[HSE06] MgZnS2 (R-3m): cell volume V (hexagonal axes) = 277.1 Å³, number of formula units Z = 3, volume per atom = 23.09 Å³